DFT results

## InGe2Te4 [R-3m, no. 166]
DFT-r2SCAN results
spin polarisation of the current, negative for the minority spin: 0.00 %
lowest plasma frequency of any direction: 3.19 eV
highest plasma frequency of any direction: 3.70 eV
resistivity times mean free path: 26.0 10⁻¹⁶ Ω m²
resistivity times mean free path, along the best axis: 24.1 10⁻¹⁶ Ω m²
resistivity times mean free path, along the worst axis: 30.6 10⁻¹⁶ Ω m²

## Ga4Si [I4/m, no. 87]
DFT-r2SCAN results
spin polarisation of the current, negative for the minority spin: 0.00 %
lowest plasma frequency of any direction: 10.96 eV
highest plasma frequency of any direction: 11.20 eV
resistivity times mean free path: 6.3 10⁻¹⁶ Ω m²
resistivity times mean free path, along the best axis: 6.2 10⁻¹⁶ Ω m²
resistivity times mean free path, along the worst axis: 6.3 10⁻¹⁶ Ω m²

## CoAl4 [Cmmm]
DFT-r2SCAN results
spin polarisation of the current, negative for the minority spin: 0.00 %
lowest plasma frequency of any direction: 3.62 eV
highest plasma frequency of any direction: 5.84 eV
resistivity times mean free path: 18.5 10⁻¹⁶ Ω m²
resistivity times mean free path, along the best axis: 13.2 10⁻¹⁶ Ω m²
resistivity times mean free path, along the worst axis: 26.3 10⁻¹⁶ Ω m²

## PdIn [P213]
r²SCAN+rVV10 results
spin polarisation of the current, negative for the minority spin: 0.00 %
root-mean-square Fermi velocity: 7.80 10⁵ m/s
lowest plasma frequency of any direction: 5.37 eV
resistivity times mean free path: 14.1 10⁻¹⁶ Ω m²
resistivity times mean free path, along the best axis: 14.1 10⁻¹⁶ Ω m²
resistivity times mean free path, along the worst axis: 14.1 10⁻¹⁶ Ω m²